First-principles data

Within r²SCAN+U+rVV10, V3(O2)F13 in P-1 is found to have a cell volume V of 483.1 Å³ and a number of atoms in the cell of 36.
Within r²SCAN+rVV10, gold in I4/mmm is found to have a cell volume V of 35.06 Å³ and a number of atoms in the cell of 2.
TlInO2 in Ima2 was studied in DFT (r2SCAN), where its cell volume V (16 atoms) equals 297.0 Å³.
Within DFT-PBEsol, AgCu4NiSn2 in Pm is found to have a cell volume V of 114.4 Å³, a number of atoms in the cell of 8 and a volume per atom of 14.30 Å³.
Within r²SCAN+rVV10, Ba2SbI in Fm-3m is found to have a cell volume V (16 atoms) of 611.5 Å³.
Within DFT-PBE, Pb2Si3C5 in C2 is found to have a cell volume V (20 atoms) of 264.3 Å³.
Within DFT (r2SCAN), Sc2Fe3Rh in R-3m is found to have a cell volume V (hexagonal axes) of 275.0 Å³ and a number of formula units Z of 3.
Within DFT (r2SCAN), Pb2CuReO6 in P-1 is found to have a cell volume V (Z = 2) of 351.2 Å³.
Within MACE-MPA-0 (machine-learned potential), B2 TiRu is found to have a cell volume V (Z = 1) of 29.13 Å³.
Ga6Se in P21/c was studied in DFT (r2SCAN), where its cell volume V equals 1191 Å³, its number of atoms in the cell equals 56 and its volume per atom equals 21.27 Å³.
Within PET-MAD-S 1.6 (machine-learned potential), GeSi3C4 in Cm is found to have a cell volume V (16 atoms) of 172.1 Å³.
Pr2Co2SiC in Immm was studied in DFT (r2SCAN), where its cell volume V (Z = 2) equals 216.8 Å³.